ZnPt2Ir [P4/mmm] by HSE12s => cell volume V 57.48 Å³, number of formula units Z 1, volume per atom 14.37 Å³
In2Al6As6BiSb [Cm] by DFT (PBEsol) => cell volume V (32 atoms) 832.4 Å³
Nb2WCo4Cu [Pmmm] by PET-OMat-S (machine-learned potential) => cell volume V 105.0 Å³, number of atoms in the cell 8
InTaO4 [Pnc2] by MACE-MPA-0 (machine-learned potential) => cell volume V (Z = 2) 149.9 Å³, volume per atom 12.49 Å³
ordered AlP0.25As0.5Sb0.25 [Pmm2] by PET-MAD-S 1.6+D3(BJ) (machine-learned potential) => cell volume V (8 atoms) 187.4 Å³, volume per atom 23.42 Å³
ordered Sn0.5Ge0.5Se [P2_1/m] by rev-vdW-DF2 => cell volume V (8 atoms) 204.6 Å³
B1 CsCl by MS2 => cell volume V (Z = 4) 342.3 Å³
Li2TiN2 [P-3m1] by hybrid DFT (HSE06) => cell volume V (5 atoms) 43.20 Å³
Mg4PbSeTe4 [R3m] by DFT (PBEsol) => cell volume V (hexagonal axes) 1017 Å³, number of formula units Z 3, volume per atom 33.90 Å³
ordered Co2Hf0.5Zr0.5SiGe [Amm2] by DFT-LDA => cell volume V 266.5 Å³, number of atoms in the cell 20
Ga5CoZr [P4/mmm] by DFT (PBEsol) => cell volume V (7 atoms) 109.3 Å³
ordered MgTe0.25Se0.5S0.25 [Pmm2] by r2SCAN+rVV10 => cell volume V 640.8 Å³, number of atoms in the cell 24, volume per atom 26.70 Å³